DFT results

r2SCAN gives NbMo3Fe8 (space group P3m1) (remark: metallic, and in good metals electrons carry most of the heat) a ratio of bulk modulus to shear modulus of 1.84, a longitudinal sound velocity of 6.30 km s⁻¹, a transverse elastic wave velocity v_t of 3.53 km s⁻¹, an average sound speed v_avg of 3.93 km s⁻¹, a Debye temperature (Θ_D) of 495 K and a theoretical minimum κ_L of 1.3 W/(m·K).
r2SCAN predicts that Sr2CuF7 (space group C2/c) has a modulus of the copper nuclear quadrupole coupling e²Qq/h of 157 MHz and a position of the highest-frequency peak in the copper NQR spectrum of 78.6 MHz.
r2SCAN gives Nb3Pd2 (space group I4/mmm) a Pd-site V_zz of -1.11 ×10²¹ V/m², a (V_xx − V_yy)/V_zz at the Pd site of 0.00, a modulus of the palladium nuclear quadrupole coupling e²Qq/h of 17.6 MHz and a position of the highest-frequency peak in the palladium NQR spectrum of 5.29 MHz.
r2SCAN predicts that Co2AgZn3 (space group Cmmm) has a μ_0M_s of 0.45 T and a degree of spin polarisation at the Fermi energy of 20 %.